DFT results

C7H4N4S (P21/c) by r²SCAN+rVV10 -> electron DOS mass m_de 7.5 m₀, CB effective density of states at 300 K 5.2e+20 cm^-3, splitting between the lowest and second-lowest conduction bands 0.00 eV, hole effective mass 3.6 m₀, effective hole mass for density of states calculations 3.3 m₀, effective density of states in the valence band at 300 K 1.5e+20 cm^-3
Cu3PdBr8 (C2/m) by r²SCAN+rVV10 -> electron DOS mass m_de 12 m₀, CB effective density of states at 300 K 1.1e+21 cm^-3, energy of the next same-spin conduction band above the lowest conduction band 0.13 eV, hole effective mass 3.1 m₀, effective hole mass for density of states calculations 3.2 m₀, effective density of states in the valence band at 300 K 1.4e+20 cm^-3
MgMnV(PO4)2F2 (P1) by r²SCAN+U -> electron DOS mass m_de 21 m₀, CB effective density of states at 300 K 2.5e+21 cm^-3, energy of the next same-spin conduction band above the lowest conduction band 0.08 eV, hole effective mass 4.4 m₀, effective hole mass for density of states calculations 6.4 m₀, effective density of states in the valence band at 300 K 4.1e+20 cm^-3
C11H11N3O (P-1) by r²SCAN+rVV10 -> electron DOS mass m_de 3.8 m₀, CB effective density of states at 300 K 1.8e+20 cm^-3, splitting between the lowest and second-lowest conduction bands 0.18 eV, hole effective mass 7.3 m₀, effective hole mass for density of states calculations 8.9 m₀, effective density of states in the valence band at 300 K 6.6e+20 cm^-3
HgFeF6 (P-1) by r²SCAN+U -> electron DOS mass m_de 3.9 m₀, CB effective density of states at 300 K 1.9e+20 cm^-3, energy of the next same-spin conduction band above the lowest conduction band 1.52 eV, hole effective mass 3.0 m₀, effective hole mass for density of states calculations 5.7 m₀, effective density of states in the valence band at 300 K 3.5e+20 cm^-3
Sr2SnS4 (P21/c) by r²SCAN+rVV10 -> electron DOS mass m_de 0.42 m₀, CB effective density of states at 300 K 6.8e+18 cm^-3, splitting between the lowest and second-lowest conduction bands 0.28 eV, hole effective mass 8.5 m₀, effective hole mass for density of states calculations 8.9 m₀, effective density of states in the valence band at 300 K 6.7e+20 cm^-3
BaBe2CdH8 (P-3m1) by r²SCAN -> electron DOS mass m_de 3.2 m₀, CB effective density of states at 300 K 1.5e+20 cm^-3, splitting between the lowest and second-lowest conduction bands 0.67 eV, hole effective mass 2.2 m₀, effective hole mass for density of states calculations 8.7 m₀, effective density of states in the valence band at 300 K 6.4e+20 cm^-3
K2NaTlBr4 (P2/m) by r²SCAN+rVV10 -> electron DOS mass m_de 0.72 m₀, CB effective density of states at 300 K 1.5e+19 cm^-3, splitting between the lowest and second-lowest conduction bands 0.95 eV, hole effective mass 1.8 m₀, effective hole mass for density of states calculations 2.0 m₀, effective density of states in the valence band at 300 K 6.9e+19 cm^-3
Cs3Bi3NpSe8 (R-3m) by r²SCAN+rVV10 -> electron DOS mass m_de 6.9 m₀, CB effective density of states at 300 K 4.5e+20 cm^-3, energy of the next same-spin conduction band above the lowest conduction band 0.00 eV, hole effective mass 0.93 m₀, effective hole mass for density of states calculations 0.98 m₀, effective density of states in the valence band at 300 K 2.4e+19 cm^-3
C12H14CuN4O4 (P21) by r²SCAN+rVV10 -> electron DOS mass m_de 15 m₀, CB effective density of states at 300 K 1.5e+21 cm^-3, energy of the next same-spin conduction band above the lowest conduction band 0.00 eV, energy of the opposite-spin conduction band minimum above the CBM 2.27 eV, intralayer hole effective mass 42 m₀, effective hole mass for density of states calculations 9.5 m₀
Sr2MnTiO6 (Pm-3m) by r²SCAN+U -> electron DOS mass m_de 1.6 m₀, CB effective density of states at 300 K 5.1e+19 cm^-3, energy of the next same-spin conduction band above the lowest conduction band 0.00 eV, energy of the opposite-spin conduction band minimum above the CBM 0.02 eV, hole effective mass 1.9 m₀, effective hole mass for density of states calculations 3.6 m₀
Cs3(SeO4)F (I4/mcm) by r²SCAN -> electron DOS mass m_de 0.55 m₀, CB effective density of states at 300 K 1e+19 cm^-3, splitting between the lowest and second-lowest conduction bands 0.65 eV, hole effective mass 7.8 m₀, effective hole mass for density of states calculations 17 m₀, effective density of states in the valence band at 300 K 1.8e+21 cm^-3